Nb6MoRu (I4/mmm) was studied in PBEsol, where its volume of the conventional unit cell equals 265.4 Å³ and its number of formula units Z equals 2.
Within non-SCC DFTB (tight binding), orthorhombic tridymite (SiO2) (C222_1) is found to have a cell volume V (24 atoms) of 334.0 Å³.
Within GFN1-xTB (tight binding), zincblende Si0.5Ge0.5 is found to have a unit-cell volume (8 atoms) of 185.2 Å³.
Within r2SCAN, La2Al4Sn3Si (Amm2) is found to have a conventional cell volume of 473.3 Å³, a number of formula units Z of 2 and a volume per atom of 23.66 Å³.
Within PBEsol, AlC2N (Pmm2) is found to have a unit cell volume (Z = 1) of 32.61 Å³.
Within r2SCAN, Ga3AlNAs3 (P3m1) is found to have a conventional cell volume (8 atoms) of 158.7 Å³.
MoHg6 (Fm-3m) was studied in PBEsol, where its unit cell volume equals 608.3 Å³ and its number of atoms in the cell equals 28.
Within r2SCAN, LiCaC2N (Cm) is found to have a conventional cell volume (Z = 4) of 249.6 Å³.
SrAgAl (Pmma) was studied in r2SCAN, where its volume of the conventional unit cell (Z = 4) equals 303.7 Å³.
RbSnSbI6 (P312) was studied in r2SCAN+rVV10, where its unit-cell volume equals 418.1 Å³, its number of formula units Z equals 1 and its volume per atom equals 46.45 Å³.
C11b TaNi2 was studied in PET-OMAD-S (machine-learned potential), where its volume of the unit cell equals 76.61 Å³ and its number of atoms in the cell equals 6.
Within r2SCAN, Hf4GaSi (I422) is found to have a unit cell volume (12 atoms) of 228.8 Å³.
Within r2SCAN, Hg2Au2O7 (Fd-3m) is found to have a unit cell volume (Z = 8) of 1109 Å³.
FeB-type HfSi (Pnma) was studied in SCAN, where its unit cell volume equals 133.8 Å³ and its number of formula units Z equals 4.
WMoN (I4_1md) was studied in MACE-MPA-0 (machine-learned potential), where its unit cell volume equals 146.4 Å³ and its number of formula units Z equals 4.
Within r2SCANh, delafossite CuInO2 (R-3m) is found to have a unit cell volume (hexagonal axes) of 162.7 Å³ and a number of formula units Z of 3.
InSbS2 (R-3m) was studied in r2SCAN+rVV10, where its unit cell volume (hexagonal axes) equals 295.1 Å³ and its number of atoms in the cell equals 12.
Within PBEsol, La2Ni4ZnTl3 (P-4m2) is found to have a volume of the unit cell (Z = 1) of 197.8 Å³ and a volume per atom of 19.78 Å³.
SnSiGe2 (Pm) was studied in PBEsol, where its conventional cell volume equals 198.9 Å³ and its number of formula units Z equals 2.
Within PBE, CaMnS3 (I4/m) is found to have a unit cell volume (Z = 4) of 378.8 Å³.
Within GFN1-xTB (tight binding), SnGeSi (P3m1) is found to have a cell volume (6 atoms) of 157.5 Å³ and a volume per atom of 26.24 Å³.
Within PET-MAD-S 1.6 (machine-learned potential), FrNa2AsO4 (I-42m) is found to have a volume of the unit cell of 283.3 Å³ and a number of atoms in the cell of 16.
Within r2SCAN, hexagonal SrNiO3 (P6_3/mmc) is found to have a unit-cell volume (10 atoms) of 118.6 Å³.
InAgSSe (R-3m) was studied in r2SCAN, where its conventional cell volume (hexagonal axes, 24 atoms) equals 556.8 Å³.
Within r2SCAN+rVV10, Tl3GaSb4 (Pm) is found to have a cell volume V (8 atoms) of 237.8 Å³.
Within HSE06, Ca3Hg2AsP3 (Cm) is found to have a unit cell volume (Z = 2) of 410.3 Å³.
VFeSb (F-43m) was studied in r2SCAN, where its volume of the conventional unit cell (12 atoms) equals 200.9 Å³.
NaBiTe2 (R-3m) was studied in HSE06+D3, where its unit cell volume (hexagonal axes) equals 361.9 Å³ and its number of atoms in the cell equals 12.
Within SCAN, CsCl-type TiRu is found to have a volume of the conventional unit cell of 28.58 Å³ and a number of formula units Z of 1.
Within PET-OMat-S (machine-learned potential), LiCuH (P4/mmm) (remark: doubtful: it relaxed to a cell whose proportions differ from the given one's by over 8%) is found to have a volume of the conventional unit cell of 27.62 Å³ and a number of atoms in the cell of 3.
Ti2ZnBi3 (P-4m2) was studied in r2SCAN, where its volume of the conventional unit cell equals 133.5 Å³ and its number of atoms in the cell equals 6.
Within HSE06, ordered Cs0.5Rb0.5BrI2 (R-3m) is found to have a cell volume V (hexagonal axes, 24 atoms) of 1119 Å³.